- KO₆ScZr₂ in Amm2, #38: PET-OMat-S (machine-learned potential) unit cell volume 288.3 Å³, number of atoms in the cell 20
- Cu5SnSb in P4/mmm: PBEsol unit cell volume 107.4 Å³, number of atoms in the cell 7, volume per atom 15.34 Å³
- HoN in Fm-3m: PBEsol (remark: not the ground state) unit cell volume 111.1 Å³, number of atoms in the cell 8
- Ag₃As₂O₈Sc in C2/m, #12: vdW-DF-cx unit cell volume (Z = 2) 372.4 Å³
- chalcopyrite zinc silicon diphosphide in I4̄2d, #122: r2SCAN+D3 unit cell volume (Z = 4) 298.2 Å³, volume per atom 18.64 Å³
- Tm2Sn2O7 in Fd-3m: HSE06 unit cell volume (88 atoms) 1089 Å³
- CaMgSi (calcium magnesium silicide) in P4/nmm, #129: vdW-DF-cx unit cell volume (6 atoms) 138.0 Å³
- GeO₈Zr₃ in I4̄2m, #121: r2SCAN+rVV10 unit cell volume (24 atoms) 262.0 Å³, volume per atom 10.92 Å³
- O₇PbSrTa₂ in C2, #5: r2SCAN unit cell volume (Z = 2) 397.8 Å³
- BINi₃O₈ in R3̄m, #166: r2SCAN+U unit cell volume (hexagonal axes) 477.4 Å³, number of formula units Z 3
- SiSn in Pmna, #53: vdW-DF-cx unit cell volume 212.0 Å³, number of formula units Z 4
- O₃OsPb in Fd3̄m, #227: r2SCAN unit cell volume 1106 Å³, number of atoms in the cell 80
- SrCaCdN2 in P3m1: r2SCAN unit cell volume 86.70 Å³, number of atoms in the cell 5, volume per atom 17.34 Å³
- Si₃Sn in Cmcm, #63: LDA unit cell volume 360.4 Å³, number of formula units Z 4
- C₃Ti₂V in C2/m, #12: r2SCAN unit cell volume 232.3 Å³, number of formula units Z 4, volume per atom 9.680 Å³
- Ag₄AuSn in C2, #5: r2SCAN unit cell volume 219.0 Å³, number of formula units Z 2, volume per atom 18.25 Å³
- GaInK₂Sb₂ in Cm, #8: PET-MAD-S 1.6 (machine-learned potential) unit cell volume 413.3 Å³, number of formula units Z 2
- CaCdMgSi₂ in I4̄m2, #119: MS-PBEl unit cell volume 216.4 Å³, number of formula units Z 2, volume per atom 21.64 Å³
- Fr₄P₂Zn in R3̄m, #166: HSE06 unit cell volume (hexagonal axes, Z = 3) 960.3 Å³
- CoAs₂ (cobalt diarsenide) in P2₁/c, #14: SevenNet-l3i5 (machine-learned potential) unit cell volume 189.0 Å³, number of formula units Z 4, volume per atom 15.75 Å³
- O₆Si₂Ti in C2, #5: SevenNet-l3i5 (machine-learned potential) unit cell volume 278.8 Å³, number of formula units Z 2, volume per atom 15.49 Å³
- S₄SnW in P6̄m2, #187: rev-vdW-DF2 unit cell volume (Z = 1) 121.8 Å³, volume per atom 20.29 Å³
- Cs4CoTiO6 in C2/m: r2SCAN+U unit cell volume (48 atoms) 1066 Å³, volume per atom 22.21 Å³
- RuPd2Pt6 in Immm: PET-OMat-S (machine-learned potential) unit cell volume (18 atoms) 275.8 Å³